compound & space group & functional & temperature coefficient of the band gap at 300 K [meV/K] & zero-point renormalisation (ZPR) of Eg [meV] & total bandgap shift (zero-point + thermal) at 300 K [meV] & ΔEg (0 K → 300 K) [meV] & orientationally averaged clamped-ion permittivity \\
\hline
ZnAl2GeN4 & I-42m & r2SCAN & -0.45 & -338 & -403 & -65 & 4.90 \\